Computed values

formula  space group  functional  transverse speed of sound in a polycrystal [km/s]  elastic Debye temperature [K]
Zn$_{4}$Hg$_{4}$Se$_{3}$S$_{5}$  P1, triclinic  Stillinger-Weber (force field)  2.035  237.2
TiZnCu$_{2}$S$_{2}$Se$_{2}$  Fmm2, orthorhombic  GGA-PBEsol  1.898  236.5
Sn$_{4}$PdNiRu$_{2}$Ta$_{4}$  I$\bar{4}$, tetragonal  MACE-MPA-0 (machine-learned potential)  2.159  269.9
BiLi$_{4}$K$_{2}$As  Pmm2, orthorhombic  MACE-MPA-0+D3(BJ) (machine-learned potential)  2.028  230.7